Calculated properties

Q: What does mBEEF give for MgAlB4 (space group P6/mmm)?
A: The unit cell volume (6 atoms) is 53.00 Å³ and the volume per atom is 8.834 Å³.

Task: estimate the r2SCAN result for Mg1 Mo2 Ni2 Rh1 (space group I4mm).
Answer: unit cell volume 327.3 Å³ and number of formula units Z 4

Q: What does r2SCAN give for In1 Pd1 Sn1 (space group R3m)?
A: The volume of the conventional unit cell (hexagonal axes, 9 atoms) is 195.4 Å³.

Q: What does vdW-DF-cx give for Mo1 Si4 Ta1 Ti2 (space group Pmm2)?
A: The cell volume V is 119.6 Å³ and the number of atoms in the cell is 8.

Task: estimate the MACE-MPA-0 (machine-learned potential) result for As1 Ca1 Cu2 Sb1 (space group P3m1).
Answer: unit cell volume 108.7 Å³, number of formula units Z 1 and volume per atom 21.74 Å³

Task: estimate the PBEsol result for Cd1 Mg1 O2 (space group P4/mmm).
Answer: conventional cell volume (4 atoms) 46.36 Å³ and volume per atom 11.59 Å³

Task: estimate the LDA result for Cs1 Rb3 Se1 Te1 (space group I2₁2₁2₁).
Answer: conventional cell volume (24 atoms) 1074 Å³ and volume per atom 44.75 Å³

Task: estimate the r2SCAN+D3(BJ) result for RbNaMgO2 (space group C2/c).
Answer: conventional cell volume 310.2 Å³ and number of atoms in the cell 20